According to r2SCAN meta-GGA, NbV2As in Ama2 has a unit cell volume of 230.1 Å³, a number of formula units Z of 4 and a volume per atom of 14.38 Å³.
According to SevenNet-0 (machine-learned potential), rhombohedral Sc<sub>3</sub>InYN<sub>5</sub> (scandium indium yttrium nitride) in R3m has a unit cell volume (hexagonal axes, Z = 3) of 372.3 Å³.